Simulation summary

With PBEsol+SOC, we obtain for Mn2HgS2Te (space group I-4m2) (remark: not the ground state) a total magnetic moment per formula unit of 9.72 μB.
Calculations on the strontium hafnium oxide Sr2HfO4 (space group Pbam) with r2SCAN meta-GGA yield a magnetic moment of 0.00 μB/formula unit.
Calculations on the potassium platinum hydride KPtH (space group I4/mmm) with r2SCAN+rVV10 yield a magnetic moment of 0.00 μB/formula unit.
Calculations on BaCo(SO4)2 (space group C2/m) with r2SCAN+U yield a total spin moment of 0.00 μB per formula unit.
Calculations on Zn4TeS3 (space group P-43m) with r2SCAN+rVV10 yield a net moment per formula unit of 0.00 μB.
With GGA-PBE, we obtain for RbPO3 (space group Cmc21) a magnetic moment of 0.00 μB/formula unit.
Calculations on HfNb2B2N2 (space group R-3m) with rev-vdW-DF2 yield a total magnetic moment of 0.00 μB/formula unit.
Calculations on IrAsS (space group Pbca) with r2SCAN+rVV10 yield a magnetic moment of 0.00 μB/formula unit.
With r2SCAN meta-GGA, we obtain for VSbO5 (space group Pnna) a magnetic moment of 0.00 μB per formula unit.
With r2SCAN meta-GGA, we obtain for the cerium iridium silicide CeIrSi3 (space group I4mm) (remark: doubtful; other calculations of this phase find no net moment) a total magnetic moment per formula unit of 0.87 μB.
Calculations on the indium plutonium oxide InPuO4 (space group Cmmm) with r2SCAN meta-GGA yield a magnetic moment per formula unit of 0.00 μB.
Calculations on the palladium zirconium sulfide PdZr2S4 (space group Pm) with vdW-DF3-opt2 yield a magnetic moment of 0.00 μB per formula unit.
Calculations on the barium antimonide Ba5Sb4 (space group Cmce) with r2SCAN+rVV10 yield a net moment per formula unit of 0.00 μB.
With r2SCAN meta-GGA, we obtain for C15 UAl2 a total magnetization per formula unit of 0.00 μ_B.
With r2SCAN meta-GGA, we obtain for YPt2Ga2 intermetallic (space group I4/mmm) a total spin moment of 0.00 μB/formula unit.
Calculations on LaCoGa intermetallic (space group C2/m) with r2SCAN meta-GGA yield a magnetic moment of 0.00 μB per formula unit.
Calculations on the sodium neodymium cobalt silicide NaNdCoSi (space group P4/nmm) with r2SCAN+rVV10 (remark: 4f moments left out) yield a net moment of 0.00 μB/formula unit.
Calculations on Ag6SF2 (space group P-31m) with r2SCAN meta-GGA yield a total magnetic moment of 0.00 μB/formula unit.
With r2SCAN meta-GGA, we obtain for YRu2 intermetallic (space group Fd-3m) a magnetic moment per formula unit of 0.32 μB.
Calculations on Th3PtCd5 intermetallic (space group P-6) with r2SCAN meta-GGA yield a total magnetic moment of 0.00 μB per formula unit.
Calculations on Rb2MoCl4Br2 (space group I4/mmm) with HISS (remark: another spin order may be lower) yield a net magnetic moment of 2.00 μB/formula unit.
With r2SCAN meta-GGA, we obtain for the copper sulfide Cu3S2 (space group Ia-3) a total magnetization per formula unit of 0.00 μ_B.
With HSE06 hybrid DFT, we obtain for Mg7MnTa16O48 (space group Fmmm) (remark: the magnetic order is undecided) a magnetic moment of 5.00 μB per formula unit.
Calculations on the lithium gold antimonide LiAuSb (space group F-43m) with r2SCAN+rVV10 yield a total magnetic moment of 0.00 μB per formula unit.
Calculations on the potassium sodium chromium fluoride K2NaCrF6 (space group Fm-3m) with r2SCAN+U (remark: the magnetic order is undecided) yield a net moment per formula unit of 3.0 μB.
With revPBE+D3, we obtain for inverse spinel Fe2TiO4 (space group Imma) (remark: D3 may have made this false) a magnetic moment of 0.1 μB/formula unit.
With GGA-PBE, we obtain for MnFePtNi9 (space group P4mm) (remark: another spin order may be lower) a total spin moment of 11.91 μB per formula unit.
Calculations on the lithium platinum hydride LiPtH2 (space group R-3m) with r2SCAN meta-GGA yield a total magnetic moment of 0.00 μB/formula unit.
Calculations on rhombohedral Th2Fe7 (space group R-3m) with r2SCAN meta-GGA yield a total magnetic moment of 15.58 μB/formula unit.
With r2SCAN+rVV10, we obtain for Ba4Cu intermetallic (space group Cmce) a magnetic moment per formula unit of 0.57 μB.
Calculations on the copper gallium tin selenide Cu3Ga3SnSe8 (space group P-4) with r2SCAN meta-GGA yield a magnetic moment of 0.00 μB/formula unit.
With r2SCAN+rVV10, we obtain for Sc2V3Sb4 (space group I4/mmm) a magnetic moment of 0.00 μB per formula unit.